Computed values

Q: What does HISS give for CrMnAl (I4mm, tetragonal)?
A: The wavenumber of the lowest-lying optical phonon at the Brillouin zone centre (negative if imaginary) is 257.8 1/cm.

Q: What does DFT (r2SCAN) give for SrHfSe₃ (strontium hafnium selenide) (P1̄, triclinic)?
A: The wavenumber of the lowest-lying optical phonon at the Brillouin zone centre (negative if imaginary) is 22.57 1/cm.

Task: estimate the DFT (r2SCAN) result for ordered AlP₀.₆Sb₀.₄ (Imm2, orthorhombic).
Answer: wavenumber of the lowest-lying optical phonon at the Brillouin zone centre (negative if imaginary) 63.94 1/cm, directionally averaged lattice thermal conductivity κL at 300 K 26.47 W/m·K and directionally averaged lattice thermal conductivity at 300 K without isotope scattering 26.81 W/m·K

Task: estimate the DFT (PBEsol) result for ordered MgS₀.₂₅Se₀.₂₅Te₀.₅ (Amm2, orthorhombic).
Answer: wavenumber of the lowest-lying optical phonon at the Brillouin zone centre (negative if imaginary) 36.94 1/cm, mean clamped-ion dielectric constant 5.159 and orientationally averaged refractive index in the long-wavelength limit 2.271

Q: What does DFT (r2SCAN) give for Si₃C (C2/m, monoclinic)?
A: The wavenumber of the lowest-lying optical phonon at the Brillouin zone centre (negative if imaginary) is 51.62 1/cm.

Task: estimate the hybrid DFT (HSE06) result for RhGeO4 (Cmmm) (+2% uniaxial strain along [010]).
Answer: wavenumber of the lowest-lying optical phonon at the Brillouin zone centre (negative if imaginary) 158.3 1/cm

Q: What does hybrid DFT (HSE06) give for Cs₃TlF₄ (R3m, rhombohedral) ((0001) plane strained biaxially by +1%)?
A: The wavenumber of the lowest-lying optical phonon at the Brillouin zone centre (negative if imaginary) is 37.18 1/cm.

Q: What does SOGGA give for Cu4Sb (I4/m)?
A: The wavenumber of the lowest-lying optical phonon at the Brillouin zone centre (negative if imaginary) is 113.7 1/cm.

Task: estimate the DFT (PBEsol) result for Cu₃PSe₄ (copper selenophosphate) (P4̄3m, cubic).
Answer: wavenumber of the lowest-lying optical phonon at the Brillouin zone centre (negative if imaginary) 57.65 1/cm, directionally averaged lattice thermal conductivity κL at 300 K 3.912 W/m·K and directionally averaged lattice thermal conductivity at 300 K without isotope scattering 3.958 W/m·K

Q: What does rigid-ion Morse (force field) give for MgSc₂SnO₆ (R3, rhombohedral)?
A: The wavenumber of the lowest-lying optical phonon at the Brillouin zone centre (negative if imaginary) is 205.0 1/cm.

Q: What does PET-MAD-S 1.6 (machine-learned potential) give for FrGaTe₂ (P6₃/mmc, hexagonal)?
A: The wavenumber of the lowest-lying optical phonon at the Brillouin zone centre (negative if imaginary) is 25.04 1/cm.

Q: What does DFT (r2SCAN) give for Na₂H₂ClF₃ (Pm, monoclinic) ((001) plane strained biaxially by +1.5%)?
A: The wavenumber of the lowest-lying optical phonon at the Brillouin zone centre (negative if imaginary) is 63.34 1/cm.

Q: What does DFT (PBEsol) give for Li3NbO4 (Imm2)?
A: The wavenumber of the lowest-lying optical phonon at the Brillouin zone centre (negative if imaginary) is -40.72 1/cm.

Task: estimate the DFT (LDA) result for GeSc2Te4 (R-3m) (+1% biaxial strain in the (0001) plane).
Answer: wavenumber of the lowest-lying optical phonon at the Brillouin zone centre (negative if imaginary) 45.59 1/cm

Q: What does PET-OMat-S (machine-learned potential) give for Ca₃Mg₃In₂Ga (P6̄2m, hexagonal)?
A: The wavenumber of the lowest-lying optical phonon at the Brillouin zone centre (negative if imaginary) is 80.07 1/cm.

Task: estimate the DFT (LDA) result for Ga₄B₂As₃Sb₃ (P3m1, trigonal).
Answer: wavenumber of the lowest-lying optical phonon at the Brillouin zone centre (negative if imaginary) 33.96 1/cm